We ran PBEsol on TaZrC (space group P3m1) and found that its unit-cell volume is 44.84 Å³ and its number of atoms in the cell is 3.
We ran PET-MAD (a learned potential that was trained on r2SCAN), at its own relaxed structure and not DFT's on alpha-SrSiO3 (space group C2/c) and found that its volume of the conventional unit cell (60 atoms) is 897.6 Å³ and its volume per atom is 14.96 Å³.
When yttrium hexaboride (YB6) (space group Pm-3m) is calculated with WC, the unit cell volume is 68.00 Å³, the number of formula units Z is 1 and the volume per atom is 9.715 Å³.
When hexagonal titanium diboride is calculated with PBEsol, the unit-cell volume is 25.11 Å³ and the number of atoms in the cell is 3.
When Al5GaP4As2 (space group Cm) is calculated with MACE-MPA-0 (machine-learned potential), the unit cell volume (Z = 2) is 517.0 Å³ and the volume per atom is 21.54 Å³.
We ran r2SCAN on NaInF4 (space group P2_1/c) and found that its cell volume (Z = 2) is 172.4 Å³ and its volume per atom is 14.37 Å³.
We ran PBE on Al2NiAg (space group P2/m) and found that its volume of the unit cell (4 atoms) is 58.58 Å³ and its volume per atom is 14.65 Å³.
When TlCa7Ag16Se16 (space group P-3m1) is calculated with r2SCANh, the conventional cell volume is 932.4 Å³, the number of atoms in the cell is 40 and the volume per atom is 23.31 Å³.
When In3P2As (space group P3m1) is calculated with r2SCAN+D3(BJ), the cell volume V is 157.0 Å³ and the number of formula units Z is 1.
When Cs2ZrF4I2 (space group P4/mmm) is calculated with PET-MAD-S 1.6 (machine-learned potential), the unit cell volume is 242.2 Å³ and the number of formula units Z is 1.
We ran HSEsol on Hg2CdZnS4 (space group I-42m) and found that its volume of the unit cell is 373.3 Å³, its number of formula units Z is 2 and its volume per atom is 23.33 Å³.
When ThCr2Si2-type BaRh2As2 (space group I4/mmm) is calculated with PET-OMAD-S (machine-learned potential), the unit cell volume (Z = 2) is 207.5 Å³.
We ran r2SCAN on BeZn5S4Te2 (space group P3m1) and found that its unit-cell volume (12 atoms) is 257.7 Å³.
When La5In3Br (space group P6_3/mcm) is calculated with r2SCAN+rVV10, the unit cell volume is 571.1 Å³, the number of formula units Z is 2 and the volume per atom is 31.73 Å³.
When CaTa2NbO8 (space group Cm) is calculated with r2SCAN, the volume of the unit cell is 345.3 Å³ and the number of atoms in the cell is 24.
When SrLa2Mg3Pd6Hg3 (space group F222) is calculated with PBEsol, the cell volume is 1272 Å³, the number of formula units Z is 4 and the volume per atom is 21.20 Å³.
We ran r2SCAN on In3Ga2As5 (space group Cm) and found that its volume of the unit cell is 524.1 Å³, its number of formula units Z is 2 and its volume per atom is 26.21 Å³.
When Rb2NaGaI4 (space group P2/m) is calculated with r2SCAN+SOC, the volume of the unit cell is 339.4 Å³ and the number of formula units Z is 1.
We ran HSE06 on Cu4ZnSi2S7 (space group Cc) and found that its unit cell volume (56 atoms) is 1018 Å³.
When Ga2InSb3 (space group P3m1) is calculated with PBEsol, the cell volume V is 182.9 Å³ and the number of formula units Z is 1.
We ran r2SCAN on Cr3O4(OH)2 (space group C2/m) and found that its cell volume is 186.3 Å³ and its number of atoms in the cell is 22.
When YAsO2S (space group P3m1) is calculated with r2SCAN+rVV10, the unit cell volume is 77.65 Å³ and the number of atoms in the cell is 5.
We ran r2SCAN on AuBe5-type UNi5 and found that its unit cell volume (Z = 4) is 300.2 Å³.
When cubic Laves phase YNi2 is calculated with r2SCAN, the cell volume V (24 atoms) is 361.2 Å³ and the volume per atom is 15.05 Å³.